DFT results

AlB₅Sb₆ (P6̄2m, No. 189) by PBE+D3 → volume of the conventional unit cell (Z = 1) 293.8 Å³, volume per atom 24.49 Å³